Calculated properties

Compound & Space group & System & Method & Remark & Result \\
\hline
NaPH2Se2 & C2/m & - & r2SCAN+rVV10 & - & P 3p orbital occupancy per atom 3.1; H 1s orbital occupancy per atom 0.9; H 1s-band center vs. VBM (occupied states) -5.88 eV; Se 4p orbital occupancy per atom 4.7; Se 4p-band center vs. VBM (occupied states) -1.65 eV \\
CaIn2O4 & Fd-3m & N on O's site & r2SCAN with HSE06 band edges & - & number of unpaired electrons in the +1 charge state 2; number of unpaired electrons in the 0 charge state 1; number of unpaired electrons in the -1 charge state 0.00 \\
orthorhombic PdAgZn$_4$ & Cmmm & - & DFT (r2SCAN) & - & zz component of the Pd electric-field-gradient tensor in its principal axis system -1.41 ×10²¹ V/m²; asymmetry parameter η of the Pd EFG tensor 0.14; absolute value of the nuclear quadrupole coupling constant of palladium 22.5 MHz; highest NQR transition frequency for Pd 6.71 MHz; zz component of the Ag electric-field-gradient tensor in its principal axis system -0.69 ×10²¹ V/m²; asymmetry parameter η of the Ag EFG tensor 0.24 \\
BaMg4Si3 & P4/mmm & electrons & HSE06 + spin-orbit coupling & - & Seebeck coefficient S at T = 600 K and doping concentration 1e+18 cm⁻³ 43 uV/K; Seebeck coefficient S at T = 600 K and doping concentration 1e+19 cm⁻³ 41 uV/K; Seebeck coefficient S at T = 600 K and doping concentration 1e+20 cm⁻³ 21 uV/K; Seebeck coefficient S at T = 600 K and doping concentration 1e+21 cm⁻³ -37 uV/K \\
Ba2Ag4GeSb3 & P-4m2 & - & r2SCAN+rVV10 & - & average Bader volume of Ba 27.2 Å3; average Bader volume of Ag 22.2 Å3; average Bader volume of Ge 24.1 Å3; average Bader volume of Sb 30.2 Å3 \\
NaLi2Rh3O6 & R-3 & - & DFT-PBEsol & - & orientationally averaged effective hole mass (harmonic average) 2.437 m_e; Voigt–Reuss–Hill shear modulus 41.82 GPa; Hill Young's modulus E$_H$ 112.3 GPa; elastic modulus C$_{11}$ 240.9 GPa; elastic modulus C$_{12}$ 85.17 GPa \\
orthorhombic Ta$_4$VMo$_3$ & Pmmm & - & DFT (r2SCAN) & - & zz component of the V electric-field-gradient tensor in its principal axis system -0.37 ×10²¹ V/m²; asymmetry parameter η of the V EFG tensor 0.02; absolute value of the nuclear quadrupole coupling constant of vanadium 0.466 MHz; highest NQR transition frequency for V 0.100 MHz \\
Mn3PtO8 & R-3m & at 600 K & r2SCAN+U+rVV10 & - & lattice contribution to the thermal conductivity along a within one grain of size 100 nm 22 W/(m·K); grain-interior phonon thermal conductivity parallel to b at 100 nm grain size 22 W/(m·K); lattice thermal conductivity κ$_L$ of an individual 100 nm crystallite along the c axis 1.5 W/(m·K) \\
orthorhombic YSc$_2$Se & Cmcm & - & DFT (r2SCAN) & - & enthalpy of formation -0.90 eV per atom \\
orthorhombic PtPdNiAl & Pmmm & - & DFT-PBEsol & - & ρ 12.13 g/cm3; mean nearest-neighbour distance 2.622 Å; a 3.549 Å; cell parameter along the b axis 3.861 Å; unit-cell parameter c 3.869 Å; average distance from Al to its 12 nearest neighbors 2.660 Å \\
In6Se7 & P21/m & - & r2SCAN+rVV10 & - & shortest In–Se distance 2.65 Å \\
hexagonal Hf$_2$RuAl$_3$ & P6$_3$/mmc & - & DFT (r2SCAN) & metallic, and in good metals electrons carry most of the heat & Pugh ratio (K/G) 1.53; P-wave velocity V$_P$ 5.70 km/s; transverse acoustic velocity 3.36 km/s; average elastic wave velocity v$_m$ 3.73 km/s; Debye temperature θ$_D$ 434 K; amorphous limit of the lattice thermal conductivity 1.1 W/(m·K) \\
rhombohedral BaTiO$_3$ & - & fluorine on the oxygen site & hybrid DFT (HSE06) & further charges may be stable & (+/0) defect level above the top of the valence band 3.47 eV; (+/0) defect level below the bottom of the conduction band 0.73 eV \\
orthorhombic Cu$_3$VSe$_2$S$_2$ & Cmm2 & hole carriers & r2SCAN + spin-orbit coupling & The undoped crystal's own electrons and holes change the coefficient by 10 μV/K or more up to 10¹⁸ per cm³ at 900 K, and the second set's often at heavier doping and lower temperature too. Those values hang on the gap, and on giving electrons and holes the same relaxation time. r2SCAN usually makes a gap too narrow. HSE06 gives these bands a gap of 1.77 eV & highest power factor normalised by the relaxation time at room temperature with a Seebeck coefficient of magnitude no less than 100 microvolts per K 15 ×10¹⁰ W/(m K² s) \\
I41/a BaWO4(101) on P63/m Si3N4(11-20) & - & - & r2SCAN+rVV10 & - & work of separation per unit area 2.12 J m-2; closest atomic contact across the interface 1.65 Å; potential step due to the interface dipole -2.98 eV \\
rhombohedral Mg$_3$Zn$_4$S$_5$Se$_2$ & R3m & - & SevenNet-0+D3(BJ) (machine-learned potential) & - & enthalpy of formation -1.04 eV per atom \\
Ba2AlSe3 & C2/m & - & r2SCAN+rVV10 & - & net magnetization 0.00 μ_B/atom \\
trigonal InSnAsSe & P3m1 & - & r2SCAN+rVV10 & - & energy above the ground-state hull 67 meV/atom; E$_{coh}$ 3.32 eV per atom; ρ 5.52 g/cm3; E$_{form}$ (SOC) -0.351 eV per atom \\
hexagonal Y$_3$Mg$_3$Rh$_2$Cu & P$\bar{6}$2m & - & DFT (r2SCAN) & - & elastic stiffness C11 109 GPa; elastic stiffness C12 57.5 GPa; elastic stiffness C13 65.8 GPa; elastic stiffness C33 106 GPa; elastic stiffness C44 39.3 GPa \\
TaNbPd6 & Pmm2 & - & DFT (r2SCAN) & - & ε$_2$^inter(3 eV) 26; ε$_2$^inter(5 eV) 8.9 \\
monoclinic TiV$_2$Se$_4$ & C2/m & - & DFT (r2SCAN) & - & mean V spin magnetic moment including the spin polarization it induces 2.33 μB \\
trigonal Ge$_4$Sn$_2$STe$_5$ & P3m1 & - & DFT (r2SCAN) & - & conduction-band effective mass 0.23 m_e \\
rhombohedral NiPt$_3$ & R$\bar{3}$m & - & DFT (r2SCAN) & the magnetic order is undecided & maximum local moment m$_{max}$ 1.12 μB; saturation magnetisation μ_0M_s 0.34 T; absolute spin polarisation at the Fermi level 19 %; energy of the lowest non-ferromagnetic order relative to the ferromagnetic state 2 meV per magnetic atom \\
tetragonal Ti$_2$VRu$_6$Ge$_3$ & I4/mmm & - & DFT-PBEsol & the magnetic order is undecided & net magnetization 0.00 μ_B/atom \\